DFT results

trigonal EuZn2As2 (europium zinc arsenide) [No. 164] by r2SCAN meta-GGA -> unit cell volume (Z = 1) 108.2 Å³
rhombohedral Zr3MoC4 (zirconium molybdenum carbide) [No. 166] by DFT (PBEsol) -> unit cell volume (hexagonal axes, Z = 3) 287.4 Å³
orthorhombic Cs4AgAu3O4 (cesium silver gold oxide) [No. 42] by SevenNet-l3i5 (machine-learned potential) -> unit cell volume 1371 Å³, number of atoms in the cell 48, volume per atom 28.56 Å³
orthorhombic La4Ga2Al4SnGe [No. 44] by HISS -> unit cell volume 592.4 Å³, number of formula units Z 2
triclinic ordered In0.25Ga0.25Al0.5N [No. 1] by PET-OMAD-S (machine-learned potential) -> unit cell volume 189.2 Å³, number of atoms in the cell 16
monoclinic InGa3As3P [No. 6] by r2SCAN meta-GGA -> unit cell volume 187.7 Å³, number of formula units Z 1
Y2Sc2Sn2O [I4/mmm] by r2SCAN meta-GGA -> unit cell volume 310.0 Å³, number of formula units Z 2
orthorhombic SrMn2O3 (strontium manganese oxide) [No. 36] by r2SCAN+U -> unit cell volume 368.4 Å³, number of formula units Z 4, volume per atom 15.35 Å³
tetragonal MoN (molybdenum nitride) [No. 139] by PBE+D3(BJ) -> unit cell volume (8 atoms) 91.62 Å³
Cr3N2 [R-3c] by r2SCAN meta-GGA -> unit cell volume (hexagonal axes) 268.5 Å³, number of formula units Z 6
orthorhombic Hf2ZrSiSe8 [No. 38] by PET-MAD-S 1.6+D3(BJ) (machine-learned potential) -> unit cell volume (24 atoms) 609.8 Å³
TiNbGe4 [F222] by PET-OMat-S (machine-learned potential) -> unit cell volume (Z = 4) 392.8 Å³, volume per atom 16.37 Å³
tetragonal Cu2CdTiTe4 (copper cadmium titanium telluride) [No. 121] by DFT (PBEsol) -> unit cell volume 459.8 Å³, number of atoms in the cell 16
monoclinic GaAl4P4As [No. 8] by MACE-MPA-0 (machine-learned potential) -> unit cell volume 424.6 Å³, number of formula units Z 2
rhombohedral CdPb3S3Se [No. 160] by DFT-LDA -> unit cell volume (hexagonal axes) 571.5 Å³, number of formula units Z 3, volume per atom 23.81 Å³
trigonal NbSn3S8 (niobium tin sulfide) [No. 164] by r2SCAN+rVV10 -> unit cell volume (Z = 1) 271.9 Å³
rhombohedral HgZn3S2Te2 [No. 160] by vdW-DF3-opt1 -> unit cell volume (hexagonal axes) 602.3 Å³, number of formula units Z 3
half-Heusler VCoGe by HSE06 hybrid DFT -> unit cell volume (12 atoms) 161.0 Å³
trigonal Ge2SbInTe5 [No. 156] by DFT-LDA -> unit cell volume 253.9 Å³, number of atoms in the cell 9
trigonal TlCrS2O8 [No. 150] by PBE+U -> unit cell volume 190.9 Å³, number of formula units Z 1
hexagonal W4Ge3 (tungsten germanide) [No. 194] by r2SCAN meta-GGA -> unit cell volume 227.2 Å³, number of formula units Z 2, volume per atom 16.23 Å³
monoclinic BaSr3Mg2Sb2As2 [No. 8] by vdW-DF -> unit cell volume 688.6 Å³, number of formula units Z 2
tetragonal Al-Pb compound Al8Pb [No. 139] by SOGGA -> unit cell volume (18 atoms) 321.5 Å³
In5AlN6 [P-4m2] by r2SCAN meta-GGA -> unit cell volume (Z = 1) 175.4 Å³, volume per atom 14.61 Å³